crystal, space group, system, functional, remark, result
Y₂Fe₃Al₁₄, P6₃/mmc, -, r2SCAN, -, local magnetic moment on Fe 0.47 μB
K3Np3HfS8, R-3m, -, r2SCAN+rVV10, -, effective density of states for holes at room temperature 5.7e+19 per cm³; E(VB) − E(VB−1) in the spin channel of the valence-band maximum 0.00 eV; energy separation between the spin-up and spin-down valence-band maxima 2.16 eV
BiScIrO6, P-31c, -, r2SCAN, -, root-mean-square displacement of bismuth along the c axis at 298 K 0.088 Å; u_rms of Bi perpendicular to c at 298 K 0.088 Å; root-mean-square displacement of scandium along the c axis at 298 K 0.102 Å; u_rms of Sc perpendicular to c at 298 K 0.069 Å; root-mean-square displacement of iridium along the c axis at 298 K 0.079 Å; u_rms of Ir perpendicular to c at 298 K 0.057 Å
MoN(11-20)/TiSb₂(110) interface, -, -, r2SCAN+rVV10, -, work of separation W_sep 3.07 J/m^2; minimum atom–atom distance between film and substrate 1.90 Å; contact potential difference Φ(MoN) − Φ(TiSb₂) -0.581 eV
Ag₂FeSnSe₄, Pmn2₁, -, r2SCAN+rVV10, -, dNN(Fe–Se) 2.40 Å; dNN(Sn–Se) 2.56 Å; dNN(Ag–Se) 2.61 Å
Zr₅CuSn₃, P6₃/mcm, -, r2SCAN, -, number of electrons in occupied 5p states per Sn atom 3.0; occupied Sn 5p band centre relative to EF -2.53 eV
SrIr₂In₅, Immm, -, r2SCAN, -, G 27.8 GPa; modulus of elasticity in tension 73.7 GPa; Poisson ratio 0.33; mass density 9.27 g/cc; K 68.0 GPa; elastic anisotropy index Aᵁ 0.56
ScAu₅, C2/m, -, r2SCAN, "metallic, and in good metals electrons carry most of the heat", B/G ratio 5.25; longitudinal wave velocity 3.27 km/s; sound velocity vT (shear mode) 1.28 km/s; Debye velocity 1.45 km/s; ΘD 165 K; minimum lattice thermal conductivity κ_min 0.47 W/(m·K)
Li₂Pb₃CeSe₆, C2/m, -, r2SCAN+rVV10, -, cell volume per atom 26.0 Å³/atom
MgCd₂HgTe₄, I-4, -, HSE06, -, me* 0.11 m0
BaB₂Se₄, Cc, "K_Ba, under the most favorable growth conditions for the defect", r2SCAN+rVV10 with HSE06 band edges, further charges may be stable, ΔEf(q = 0) with the Fermi energy at the VBM 0.70 eV; ΔEf(q = -1) with the Fermi energy at the VBM 1.26 eV
MgGaRhO₄, Imma, -, r2SCAN, -, theoretical energy gap 1.06 eV
Nb₂NiAs, P2₁/m, -, r2SCAN, -, net spin moment 0.00 μB/atom
Sr₂Zn₂O₂TeS, P3m1, -, r2SCAN, signs depend on the cell's orientation, electronic contribution to the Pockels coefficient r33 -0.96 pm/V; electronic contribution to the Pockels coefficient r51 -0.51 pm/V; electronic contribution to the Pockels coefficient r13 -0.40 pm/V; electronic contribution to the Pockels coefficient r22 -0.37 pm/V
C₁₀H₈Cl₂AgI₂N₂, P-1, -, r2SCAN+D3(BJ), -, mass density 2.858 g/cc; mean distance to the closest neighbouring atom 1.365 Å; length of lattice vector a 4.035 Å; lattice constant b 8.426 Å; length of lattice vector c 10.22 Å; mean distance d_avg of the 2 nearest atoms from the Ag site 2.186 Å
Cr₂N, I4₁/amd, -, r2SCAN, -, real permittivity ε′ at 633 nm 4.5; imaginary part of the dielectric function at 633 nm 14